First-principles data

formula & symmetry & experiment & method & theoretical band gap [eV] \\
\hline
Rb3Ca2PuO6 & C2/m & - & HSE06 & 3.16 \\
CuMgCoF6 & C2/c & - & HSE06 & 3.25 \\
wurtzite ZnO & - & band gap 3.37 eV (wurtzite) & WC & 0.91 \\
Ti12Tl5C8 & R3m & - & r2SCAN & 0.00 \\